Ag2SiS3 (Cmc21)
functional: r2SCAN meta-GGA
volume of the unit cell: 511.5 Å³
number of atoms in the cell: 24
volume per atom: 21.31 Å³

LaYO3 (P21/m, No. 11)
functional: MACE-MPA-0 (machine-learned potential)
cell volume V (Z = 2): 152.3 Å³
volume per atom: 15.23 Å³

Hg7SeSTe5 (Cm, No. 8)
functional: SCAN
cell volume: 898.7 Å³
number of atoms in the cell: 28
volume per atom: 32.10 Å³

Cu3Al2NiO6 (C2/m)
functional: HSE06 hybrid DFT
unit cell volume: 247.0 Å³
number of atoms in the cell: 24